First-principles data

According to DFT (r2SCAN), Ba3ZrOs2O9 (space group P63/mmc) has a magnetic moment per formula unit of 0.00 μB.
According to DFT (r2SCAN), CsC9 (space group P6/mmm) has a magnetic moment per formula unit of 0.00 μB.
According to r2SCAN+rVV10, seligmannite PbCuAsS3 has a magnetic moment per formula unit of 0.00 μB.
According to DFT (r2SCAN), EuY3Se4 (space group Pmmm) has a magnetic moment per formula unit of 0.00 μB.
At the DFT (PBE) level, MnFePt6 (space group P4/mmm) shows a magnetic moment per formula unit of 8.76 μB.
According to r2SCAN+rVV10, TaON (space group C2/m) has a magnetic moment per formula unit of 0.00 μB.
At the DFT (r2SCAN) level, V2Ru (space group I4/mmm) shows a magnetic moment per formula unit of 0.00 μB.
At the DFT (PBEsol) level, Er15Lu48Si (space group P-6m2) (remark: 4f moments left out) shows a magnetic moment per formula unit of 0.00 μB.
At the DFT (r2SCAN) level, UO2(SO3) (space group P21/m) shows a magnetic moment per formula unit of 0.00 μB.
According to DFT (r2SCAN), Mn3Co4 (space group R-3) has a magnetic moment per formula unit of 15.13 μB.
According to DFT (r2SCAN), La2Cu2Tl (space group P4/mbm) has a magnetic moment per formula unit of 0.00 μB.
According to DFT (r2SCAN), LiAg7Cr8Zr8S32 (space group Fmm2) has a magnetic moment per formula unit of 0.00 μB.
At the r2SCAN+rVV10 level, AgAuF6 (space group P21/c) shows a magnetic moment per formula unit of 0.00 μB.
According to r2SCAN+rVV10, Sn4Si2Se3S5 (space group P1) has a magnetic moment per formula unit of 0.00 μB.
At the vdW-DF-cx level, Sn2SeS (space group P21/m) shows a magnetic moment per formula unit of 0.00 μB.
At the hybrid DFT (HSE06) level, Ge10Si7 (space group R-3m) shows a magnetic moment per formula unit of 0.00 μB.